Calculated properties

Zn$_{0.0625}$Cd$_{0.4375}$Mg$_{0.5}$Se/Cd$_{0.375}$Mg$_{0.625}$S$_{0.375}$Te$_{0.625}$ interface (substrate: GaSb(110)) by HSE06+SOC -> CBO (Cd$_{0.375}$Mg$_{0.625}$S$_{0.375}$Te$_{0.625}$ − Zn$_{0.0625}$Cd$_{0.4375}$Mg$_{0.5}$Se) 0.471 eV, VBO (Zn$_{0.0625}$Cd$_{0.4375}$Mg$_{0.5}$Se − Cd$_{0.375}$Mg$_{0.625}$S$_{0.375}$Te$_{0.625}$) -0.578 eV, computed band gap E$_g$ of Zn$_{0.0625}$Cd$_{0.4375}$Mg$_{0.5}$Se 2.23 eV, computed band gap E$_g$ of Cd$_{0.375}$Mg$_{0.625}$S$_{0.375}$Te$_{0.625}$ 2.12 eV
half-Heusler MgAuSn [F-43m] by r²SCAN -> plasma frequency ω$_p$ 6.8 eV, rms electron speed at E$_F$ 1.09 ×10⁶ m/s, logarithmic average phonon frequency ω$_{log}$ 12 meV, root-mean-square phonon energy ħω_2 weighted by electron–phonon coupling 16 meV, λ⟨ω²⟩ 83 meV², phonon energy at 50% of the integrated e-ph coupling strength λ 15 meV